DFT results

We ran r²SCAN+rVV10 on Rb4H2BrCl (P2/m) and found that its conduction-band effective mass normal to the (001) plane is 0.43 m0, its m<sub>e</sub>* along a is 0.54 m0 and its m<sub>e</sub>* along b is 0.54 m0.

We ran r²SCAN+rVV10 on AuCl<sub>2</sub>Cs (P6<sub>3</sub>/mmc) and found that its ab-plane effective electron mass is 1.1 m0 and its electron effective mass m<sub>e</sub>* along the c direction is 0.57 m0.

When CdGeSe<sub>4</sub>Sr (Ama2) is calculated with r²SCAN+rVV10, the m<sub>e</sub>* along a is 0.42 m0, the electron effective mass m<sub>e</sub>* along the c direction is 0.45 m0 and the m<sub>e</sub>* along b is 0.56 m0.

When CuScSnTe<sub>3</sub> (P2<sub>1</sub>/m) is calculated with r²SCAN+rVV10, the electron effective mass m<sub>e</sub>* at 3° from c is 0.15 m0, the m<sub>e</sub>* along b is 0.61 m0 and the conduction-band effective mass 3° off the bc-plane normal is 1.9 m0.

When InSe (γ, R3m) is measured, the electron mass is 0.141 m_e (in the basal plane, cyclotron resonance). When indium monoselenide (C2/m) is calculated with r²SCAN+rVV10, the conduction-band effective mass 3° off the bc-plane normal is 0.16 m0, the m<sub>e</sub>* along b is 0.21 m0 and the electron effective mass m<sub>e</sub>* at 3° from c is 0.68 m0.

We ran r2SCAN on copper(II) hexafluorosilicate (P-1) and found that its electron effective mass m<sub>e</sub>* along the c direction is 6.9 m0 and its electron effective mass at 5° from the a axis is 41 m0.

When monoclinic Ca4AsBr5 (C2/m) is calculated with r²SCAN+rVV10, the m<sub>e</sub>* along b is 0.33 m0, the electron effective mass m<sub>e</sub>* along the c direction is 0.42 m0 and the electron effective mass perpendicular to the bc plane is 5.2 m0.

We ran r²SCAN+rVV10 on Sc(ClO4)2(OH)·H2O (P21/c) and found that its conduction-band effective mass 17° off the bc-plane normal is 9.8 m0.

When Ga-jadeite (GaNaO<sub>6</sub>Si<sub>2</sub>) is calculated with r2SCAN, the electron effective mass at 9° from the a axis is 0.41 m0, the m<sub>e</sub>* along b is 0.44 m0 and the electron m* at 9° relative to the a–b plane normal is 0.47 m0.

We ran r²SCAN+rVV10 on AgBr<sub>8</sub>KY<sub>2</sub> (P2/m) and found that its m<sub>e</sub>* along b is 0.56 m0 and its electron effective mass m<sub>e</sub>* at 7° to [10−1] is 17 m0.

When BiRb<sub>2</sub>Se<sub>4</sub>Tb (P2/m) is calculated with r²SCAN+rVV10, the m<sub>e</sub>* along b is 0.19 m0, the conduction-band effective mass 6° off the bc-plane normal is 0.46 m0 and the electron effective mass m<sub>e</sub>* at 6° from c is 1.4 m0.

When Ba6Mg7F26 (Immm) is calculated with r2SCAN, the electron effective mass m<sub>e</sub>* along the c direction is 0.51 m0, the m<sub>e</sub>* along b is 0.53 m0 and the m<sub>e</sub>* along a is 0.55 m0.

When tetragonal AcPb2NaSe4 (I4/mmm) is calculated with r²SCAN+rVV10, the ab-plane effective electron mass is 0.13 m0 and the electron effective mass m<sub>e</sub>* along the c direction is 0.78 m0.

When tetragonal sodium thioantimonate is calculated with r2SCAN, the ab-plane effective electron mass is 1.1 m0 and the electron effective mass m<sub>e</sub>* along the c direction is 1.0 m0.

When C<sub>8</sub>H<sub>12</sub>IN<sub>3</sub> (P-1) is calculated with r²SCAN+rVV10, the electron effective mass m<sub>e</sub>* at 11° to [1−11] is 3.0 m0, the electron effective mass m<sub>e</sub>* at 15° to [11−1] is 6.2 m0 and the electron effective mass m<sub>e</sub>* at 21° to [011] is 38 m0.

We ran r2SCAN on AlGe<sub>2</sub>NaO<sub>6</sub> (C2/c) and found that its electron effective mass m<sub>e</sub>* at 8° from c is 0.39 m0, its conduction-band effective mass 8° off the bc-plane normal is 0.45 m0 and its m<sub>e</sub>* along b is 0.47 m0.